Within r²SCAN, NiAl$_{2}$ in I4/mcm is found to have an imaginary part of the interband dielectric function at 0.5 eV of 61, an imaginary part of the interband dielectric function at 0.75 eV of 42, an imaginary part of the interband dielectric function at 1 eV of 38, an imaginary part of the interband dielectric function at 1.25 eV of 26, an imaginary part of the interband dielectric function at 1.5 eV of 18 and an imaginary part of the interband dielectric function at 2 eV of 12.

La$_{2}$Pt$_{3}$InAl$_{4}$ in P-4m2 was studied in r²SCAN, where its imaginary part of the interband dielectric function at 3 eV equals 8.2 and its imaginary part of the interband dielectric function at 5 eV equals 8.6.

Within r²SCAN, Sc$_{4}$ZrCo$_{5}$ in P4/mmm is found to have an imaginary part of the interband dielectric function at 0.5 eV of 25, an imaginary part of the interband dielectric function at 0.75 eV of 19, an imaginary part of the interband dielectric function at 1 eV of 16, an imaginary part of the interband dielectric function at 1.25 eV of 14, an imaginary part of the interband dielectric function at 1.5 eV of 14 and an imaginary part of the interband dielectric function at 2 eV of 15.

HfIr2Pt in P4/mmm was studied in r²SCAN, where its imaginary part of the interband dielectric function at 0.5 eV equals 13, its imaginary part of the interband dielectric function at 0.75 eV equals 16, its imaginary part of the interband dielectric function at 1 eV equals 33, its imaginary part of the interband dielectric function at 1.25 eV equals 30, its imaginary part of the interband dielectric function at 1.5 eV equals 24 and its imaginary part of the interband dielectric function at 2 eV equals 19.

Ta$_{3}$SnB$_{2}$ in P6$_{3}$/mmc was studied in r²SCAN, where its imaginary part of the interband dielectric function at 0.5 eV equals 31, its imaginary part of the interband dielectric function at 0.75 eV equals 42, its imaginary part of the interband dielectric function at 1 eV equals 27, its imaginary part of the interband dielectric function at 1.25 eV equals 23, its imaginary part of the interband dielectric function at 1.5 eV equals 23 and its imaginary part of the interband dielectric function at 2 eV equals 19.

Within r²SCAN, Hf$_{2}$TiInC in P4/mmm is found to have an imaginary part of the interband dielectric function at 3 eV of 24 and an imaginary part of the interband dielectric function at 5 eV of 8.3.

Within r²SCAN, Li4RhH6 in R-3c is found to have an imaginary part of the interband dielectric function at 3 eV of 0.89 and an imaginary part of the interband dielectric function at 5 eV of 4.3.

TaV$_{2}$Ga in P4/mmm was studied in r²SCAN, where its imaginary part of the interband dielectric function at 0.5 eV equals 24, its imaginary part of the interband dielectric function at 0.75 eV equals 23, its imaginary part of the interband dielectric function at 1 eV equals 29, its imaginary part of the interband dielectric function at 1.25 eV equals 34, its imaginary part of the interband dielectric function at 1.5 eV equals 36 and its imaginary part of the interband dielectric function at 2 eV equals 29.

LaNi$_{4}$Zn in F-43m was studied in r²SCAN, where its imaginary part of the interband dielectric function at 0.5 eV equals 55, its imaginary part of the interband dielectric function at 0.75 eV equals 49, its imaginary part of the interband dielectric function at 1 eV equals 55, its imaginary part of the interband dielectric function at 1.25 eV equals 36, its imaginary part of the interband dielectric function at 1.5 eV equals 32 and its imaginary part of the interband dielectric function at 2 eV equals 22.

ZrTiSnC in P6$_{3}$mc was studied in r²SCAN, where its imaginary part of the interband dielectric function at 0.5 eV equals 27, its imaginary part of the interband dielectric function at 0.75 eV equals 38, its imaginary part of the interband dielectric function at 1 eV equals 23, its imaginary part of the interband dielectric function at 1.25 eV equals 17, its imaginary part of the interband dielectric function at 1.5 eV equals 17 and its imaginary part of the interband dielectric function at 2 eV equals 18.

Within r2SCAN+rVV10, Ta$_{3}$CSe$_{3}$ in R-3 is found to have an imaginary part of the interband dielectric function at 0.5 eV of 16, an imaginary part of the interband dielectric function at 0.75 eV of 18, an imaginary part of the interband dielectric function at 1 eV of 19, an imaginary part of the interband dielectric function at 1.25 eV of 21, an imaginary part of the interband dielectric function at 1.5 eV of 16 and an imaginary part of the interband dielectric function at 2 eV of 11.

Within r²SCAN, CaNi4As2 in P42/mnm is found to have an imaginary part of the interband dielectric function at 0.5 eV of 91, an imaginary part of the interband dielectric function at 0.75 eV of 54, an imaginary part of the interband dielectric function at 1 eV of 37, an imaginary part of the interband dielectric function at 1.25 eV of 27, an imaginary part of the interband dielectric function at 1.5 eV of 17 and an imaginary part of the interband dielectric function at 2 eV of 15.

Within r²SCAN, LaMg$_{6}$Ga$_{2}$ in P4/mmm is found to have an imaginary part of the interband dielectric function at 3 eV of 8.8 and an imaginary part of the interband dielectric function at 5 eV of 3.4.

Pt2AuSi4 in R-3m was studied in r²SCAN, where its imaginary part of the interband dielectric function at 0.5 eV equals 38, its imaginary part of the interband dielectric function at 0.75 eV equals 32, its imaginary part of the interband dielectric function at 1 eV equals 28, its imaginary part of the interband dielectric function at 1.25 eV equals 21, its imaginary part of the interband dielectric function at 1.5 eV equals 21 and its imaginary part of the interband dielectric function at 2 eV equals 17.

V$_{3}$Mn$_{4}$Co in P4/mmm was studied in r²SCAN, where its imaginary part of the interband dielectric function at 3 eV equals 26 and its imaginary part of the interband dielectric function at 5 eV equals 8.9.

Pd$_{7}$AgAs$_{2}$ in I4/mmm was studied in r²SCAN, where its imaginary part of the interband dielectric function at 3 eV equals 12 and its imaginary part of the interband dielectric function at 5 eV equals 5.0.

Within r²SCAN, MnNi$_{5}$Al$_{4}$ in P4/mmm is found to have an imaginary part of the interband dielectric function at 3 eV of 11 and an imaginary part of the interband dielectric function at 5 eV of 8.3.

Within r2SCAN+rVV10, BaSb$_{2}$ in P2$_{1}$/m is found to have an imaginary part of the interband dielectric function at 0.5 eV of 7.4, an imaginary part of the interband dielectric function at 0.75 eV of 6.4, an imaginary part of the interband dielectric function at 1 eV of 6.5, an imaginary part of the interband dielectric function at 1.25 eV of 14, an imaginary part of the interband dielectric function at 1.5 eV of 14 and an imaginary part of the interband dielectric function at 2 eV of 13.

SiSe$_{2}$F$_{5}$ in C2/m was studied in r2SCAN+rVV10, where its imaginary part of the interband dielectric function at 3 eV equals 1.3 and its imaginary part of the interband dielectric function at 5 eV equals 5.2.

Within r²SCAN, Mg$_{3}$IrAg$_{2}$In$_{3}$ in P-62m is found to have an imaginary part of the interband dielectric function at 3 eV of 13 and an imaginary part of the interband dielectric function at 5 eV of 3.7.

CaMgZnIn in F-43m was studied in r²SCAN, where its imaginary part of the interband dielectric function at 3 eV equals 11 and its imaginary part of the interband dielectric function at 5 eV equals 3.2.

SrNiPdSn$_{2}$ in I-4m2 was studied in r²SCAN, where its imaginary part of the interband dielectric function at 3 eV equals 8.7 and its imaginary part of the interband dielectric function at 5 eV equals 6.7.

Within r²SCAN, VNiRh6 in I4/mmm is found to have an imaginary part of the interband dielectric function at 0.5 eV of 163, an imaginary part of the interband dielectric function at 0.75 eV of 108, an imaginary part of the interband dielectric function at 1 eV of 103, an imaginary part of the interband dielectric function at 1.25 eV of 87, an imaginary part of the interband dielectric function at 1.5 eV of 63 and an imaginary part of the interband dielectric function at 2 eV of 38.

Within r²SCAN, ScZrAu in Pnma is found to have an imaginary part of the interband dielectric function at 0.5 eV of 44, an imaginary part of the interband dielectric function at 0.75 eV of 42, an imaginary part of the interband dielectric function at 1 eV of 39, an imaginary part of the interband dielectric function at 1.25 eV of 33, an imaginary part of the interband dielectric function at 1.5 eV of 27 and an imaginary part of the interband dielectric function at 2 eV of 17.